formula & space group & functional & linear specific heat coefficient [mJ/(mol K²)] \\
\hline
Sc8O7 & Fm-3m, #225 & PBEsol with the coupling to phonons & 41.68 \\